Calculated properties

| Compound | Symmetry | Case | Functional | Cutoff frequency for 50% of the phonon heat transport [1/cm] | Cutoff frequency for 90% of the phonon heat transport [1/cm] |
|---|---|---|---|---|---|
| magnesium nickel oxide (MgNiO₃) | R3̄ | at 600 K | r2SCAN+U | 118 | 299 |
| Ca2MgBi2 | Cmc21 | at 300 K | r2SCAN+rVV10 | 28 | 77 |
| cerium chromium sulfide (CeCrS₃) | Pnma | at 600 K | r²SCAN | 62 | 176 |
| silver zinc rhodium fluoride (AgZnRhF₆) | P3̄1c | at 300 K | r²SCAN | 44 | 151 |